Computed values

Sr3NpZr2N6 (space group C2/m) was studied in DFT-r2SCAN, where its E_hull equals 3 meV per atom, its cohesive energy equals 5.66 eV/atom, its electronic density of states at the Fermi level N(EF) equals 0.07 per eV per atom, its bare electronic specific heat coefficient γ equals 2.2 mJ/(mol K²), its mass per unit volume equals 6.96 g/cm³ and its formation enthalpy with spin-orbit coupling equals -1.505 eV/atom.
In the lab, FeIr3 (chengdeite, Pm-3m) shows a density of 19.3 g/cm³ (X-ray density). FeIr3 (space group Pmmm) was studied in DFT-r2SCAN, where its E_hull equals 51 meV per atom, its cohesive energy equals 6.57 eV/atom, its electronic density of states at the Fermi level N(EF) equals 0.87 per eV per atom, its bare electronic specific heat coefficient γ equals 8.24 mJ/(mol K²), its mass per unit volume equals 19.08 g/cm³ and its formation enthalpy with spin-orbit coupling equals -0.069 eV/atom.
Within DFT-r2SCAN, YMgAg6 (space group C2/m) is found to have an E_hull of 36 meV per atom, a cohesive energy of 3.04 eV/atom, an electronic density of states at the Fermi level N(EF) of 0.40 per eV per atom, a bare electronic specific heat coefficient γ of 7.60 mJ/(mol K²) and a mass per unit volume of 8.40 g/cm³.
Within DFT-r2SCAN, Ba3Au4Ge2 (space group C2/m) is found to have an E_hull of 41 meV per atom, a cohesive energy of 3.80 eV/atom, an electronic density of states at the Fermi level N(EF) of 0.54 per eV per atom, a bare electronic specific heat coefficient γ of 11.52 mJ/(mol K²), a mass per unit volume of 8.74 g/cm³ and a formation enthalpy with spin-orbit coupling of -0.741 eV/atom.